[r²SCANh] CuFeF6 [R-3]: total magnetic moment = 3.00 μB/formula unit
[DFT-r2SCAN] CsCd2AlTe4 [P2]: net magnetic moment = 0.00 μB per formula unit
[DFT (LDA)] tetragonal NdPt2Ge2 [I4/mmm] (remark: other calculations of this phase find no net moment): magnetic moment per formula unit = 3.51 μB
[DFT-r2SCAN] hexagonal BaLa3As3S [P6_3/mmc]: total magnetic moment = 0.00 μB/formula unit
[DFT-PBEsol] tetragonal LiNi2B2 [P4/mbm]: magnetic moment = 0.00 μB/formula unit
[DFT-r2SCAN] orthorhombic GdGa [Cmcm]: total magnetic moment = 7.7 μB/formula unit
[DFT-r2SCAN] TaO2Cl [Cmcm]: magnetic moment per formula unit = 0.00 μB
[DFT-r2SCAN] tetragonal Ti2TaFe [I4/mmm] (remark: another spin order may be lower): magnetic moment per formula unit = 0.65 μB